We ran r2SCAN+rVV10 on Ca2PbSnTe4 (P4/mmm, no. 123) and found that its principal component of the electric field gradient at the tin site is 0.94 ×10²¹ V/m² and its ηQ(Sn) is 0.00.
We ran DFT-r2SCAN on KLiBeF4 (P63) and found that its specific heat capacity at constant volume cV (T = 298 K) is 1.02 kJ/(kg K).
When Ca3AlSb3 (Pnma) (at 600 K) is calculated with r2SCAN+rVV10, the median group speed of heat-carrying modes in the direction of poorest heat conduction is 1.7 km/s and the median relaxation time τ of the heat carriers in the most thermally resistive direction is 7.5 ps.
When Sr4Ca4Mn7FeO24 (Cm, no. 8) is calculated with DFT-HSE06, the calculated spin-resolved band gap (one channel) is 2.17 eV.
When AgCo5S8 (F-43m, no. 216) is calculated with DFT-r2SCAN, the interband ε2 at 3 eV is 9.7 and the interband ε2 at 5 eV is 4.9.
When Li3SbS3 (Pna21) is calculated with DFT-r2SCAN (remark: signs depend on the cell's orientation), the second-harmonic generation coefficient d33 is 3.88 pm/V, the second-harmonic generation coefficient d32 is 2.00 pm/V and the second-harmonic generation coefficient d31 is 0.02 pm/V.
When interstitial Lu in zircon-type LuVO4 (I4_1/amd, no. 141) (at the chemical potential limit most favorable to the defect) is calculated with r2SCAN with HSE06 band edges (remark: further charges may be stable), the formation energy ΔEf with the Fermi level at the center of the bandgap is 1.34 eV.
When Sb2F5 (C2, no. 5) is calculated with r2SCAN+rVV10, the heat of formation is -2.38 eV/atom.
When Sr4O2IBr3 (Cm, no. 8) is calculated with WC, the average volume per atom is 27.7 Å³ per atom.
We ran DFT-HSE06 on O vacancy in amorphous WO3 (mean over sites) (remark: this method failed its lab check; a learned potential made the glass; only 1 of 6 sites gave a value) and found that its effective electron–electron correlation energy U (charge state -1) is 0.64 eV.
We ran TM on Cu3In (I4/mmm, no. 139) and found that its heat of formation is -0.01 eV/atom.
When the KxAg1−xTaO3 (x = 0.5)/strontium zirconate heterojunction on a (001) KTaO3 substrate is calculated with a dielectric-dependent hybrid+SOC (remark: this method failed a lab check: barrier for electrons), the conduction band offset (second layer relative to the first layer) is 1.723 eV.
We ran DFT-r2SCAN on Sc2P3N7 (P-42_1m, no. 113) (300 K) and found that its lattice contribution to the thermal conductivity parallel to a is 8.3 W m-1 K-1, its phonon thermal conductivity along b is 8.3 W m-1 K-1 and its κL along c is 9.6 W m-1 K-1.
When Mn2VSe4 (C2/m) (at 300 K) is calculated with DFT-r2SCAN, the 3rd-order/2nd-order force ratio in percent for thermal displacements with classical statistics is 21, the percentage contribution of four-phonon processes to the scattering of heat-carrying phonons is 8 and the wave-like tunneling share of κL in percent is 8.
When a Zn4Ta2O9(10-11) slab (P-3c1, no. 165) (top layer O (out of 3 O), then Zn (out of Zn2Ta), O, 2 O, ZnTa (out of Zn2Ta), 2 O (out of 3 O) and Zn2Ta, from the bulk band edges) is calculated with DFT-HSE06, the E_vac − E_VBM is 7.86 eV.
We ran DFT-r2SCAN on Ba2PbCeO6 (P21/c) and found that its mean atoms-in-molecules (AIM) basin volume for Ba is 23.9 Å³, its mean atoms-in-molecules (AIM) basin volume for Pb is 13.6 Å³, its mean atoms-in-molecules (AIM) basin volume for Ce is 15.1 Å³ and its mean atoms-in-molecules (AIM) basin volume for O is 14.7 Å³.